Q: What does r²SCAN with HSE06 band edges give for Ruᵢ in ceria (CeO₂) (remark: further charges may be stable)?
A: The unpaired electrons (charge +4) is 0.00, the unpaired electrons (charge +3) is 1 and the unpaired electrons (charge +2) is 0.00.

Q: What does r²SCAN+rVV10 give for BaCaBiBr (R-3m)?
A: The formation energy is -1.65 eV per atom.

Task: estimate the r2SCAN result for the (11-21) facet of PrNiZn (P-62m) (spin polarisation off).
Answer: surface energy 1.11 J/m²

Q: What does r²SCAN+rVV10 give for GePS (Pnna) (at T = 300 K)?
A: The frequency below which heat is carried (50%) is 54 cm-1 and the frequency below which heat is carried (90%) is 121 cm-1.

Q: What does r2SCAN give for SrAg₅Ga₇ (Imm2)?
A: The absorption of a small sphere in water (400 to 700 nm) is 11 μm²/μm³ and the absorption of a small sphere in water (700 to 1350 nm) is 2.7 μm²/μm³.

Q: What does r2SCAN give for inverse Heusler Fe₂RhGe?
A: The magnetisation is 1.25 T and the spin polarisation at Fermi level is -22 %.

Q: What does HSE06 give for Cs₂RbCl₃ (P-3m1)?
A: The calculated smallest direct gap is 6.154 eV.

Q: What does rVV10 give for ZrP₂O₆F₂ (P-3m1)?
A: The elastic constant C33 is 17.30 GPa, the elastic constant C44 is 26.66 GPa and the Poisson's ratio (Hill average) is 0.192.